{"formula": "monoclinic FrCoTaO2F4", "sg": "C2", "xc": "r2SCAN+U", "average partial charge on francium by Bader partitioning [e]": 0.95, "average partial charge on cobalt by Bader partitioning [e]": 1.55, "average partial charge on tantalum by Bader partitioning [e]": 3.08, "average partial charge on oxygen by Bader partitioning [e]": -1.22, "average partial charge on fluorine by Bader partitioning [e]": -0.79}
{"formula": "P6422 TaSi2(10-10) on F-43m CuBr(110)", "xc": "r2SCAN+rVV10 with HSE06 band edges", "remark": "this method failed a lab check: a barrier's change between two metals on one substrate", "Schottky barrier Φn [eV]": 1.13, "Schottky barrier Φp [eV]": 1.06}
{"formula": "tetragonal Zr2FePtBi2", "sg": "I-42d", "xc": "r2SCAN", "remark": "signs depend on the cell's orientation", "piezoelectric charge coefficient d14 [pC/N]": 14.6, "piezoelectric charge coefficient d36 [pC/N]": 32.6}
{"formula": "cubic SrSe(100)/cubic MgTe2(100) junction", "xc": "r2SCAN+rVV10", "ideal work of separation [J m-2]": 0.331, "minimum interfacial distance [Å]": 3.10, "dipole-induced potential shift at the interface [eV]": -0.626}
{"formula": "tetragonal SrLu2S2H4", "sg": "I4/mmm", "case": "+1% [100] uniaxial strain", "xc": "PBEsol", "lowest ω_opt(Γ) (< 0 if imaginary) [cm-1]": 70.20}
{"formula": "TlCu2Br3", "sg": "Cmcm", "xc": "r2SCAN+rVV10", "formation energy relative to the convex hull [meV atom⁻¹]": 28, "cohesive energy (E_coh) [eV atom⁻¹]": 3.04, "ρ [g/cc]": 6.08, "ΔEf with SOC [eV atom⁻¹]": -0.499}
{"formula": "rhombohedral Pb5STe4", "sg": "R-3m", "xc": "r2SCAN", "remark": "without LO-TO splitting", "highest Γ-point phonon frequency [cm-1]": 184}
{"formula": "orthorhombic Cs2SO4 (cesium sulfate)", "sg": "Pnma", "case": "Li_i center, at the defect's most favorable μ limit", "xc": "r2SCAN with HSE06 band edges", "remark": "further charges may be stable", "midgap formation energy [eV]": 0.99}
{"formula": "cubic Hg3(PO4)Cl", "sg": "P213", "xc": "r2SCAN shifted to the HSE06 gap", "long-wavelength index of refraction": 2.20, "clamped-ion dielectric permittivity ε(∞)": 4.84, "index of refraction at 589 nm": 2.32, "Abbe's number": 13, "direct absorption edge (α = 1 μm⁻¹) [eV]": 3.70, "calculated offset of the absorption onset above the band gap [eV]": 0.11}
{"formula": "orthorhombic Y3Ru2Zn9", "sg": "Immm", "xc": "r2SCAN", "mean atomic volume [Å^3/atom]": 17.3}
{"formula": "Ba2CuGa3Sn4", "sg": "P-4m2", "xc": "r2SCAN", "Cu quadrupolar coupling constant CQ (absolute value) [MHz]": 7.05, "max. NQR freq. (Cu) [MHz]": 3.52}
{"formula": "monoclinic HgOsBr6", "sg": "C2/c", "xc": "HSE06", "calculated band gap [eV]": 1.77}
{"formula": "bixbyite indium oxide", "case": "beryllium–vacancy pair moving on the indium sublattice, charge state -4", "xc": "HSE06", "remark": "The guest and the vacancy have formal charges of one sign, so they may repel, and be kept together only by the definition; this method missed its lab check", "energy barrier for migration in three dimensions [eV]": 1.93}
{"formula": "FeNi2Zn", "sg": "Cmmm", "xc": "r2SCAN", "mean atomic volume [Å^3/atom]": 11.5}
{"formula": "triclinic C11H16ClNO2", "sg": "P-1", "xc": "r2SCAN+rVV10", "formation energy [eV atom⁻¹]": -0.29}
{"formula": "rhombohedral Cu3TeS3Cl", "sg": "R3m", "xc": "r2SCAN", "second-order elastic constant C11 [GPa]": 96.7, "second-order elastic constant C12 [GPa]": 42.1, "second-order elastic constant C13 [GPa]": 39.2, "second-order elastic constant C33 [GPa]": 111, "second-order elastic constant C44 [GPa]": 8.7, "second-order elastic constant C14 [GPa]": -4.8}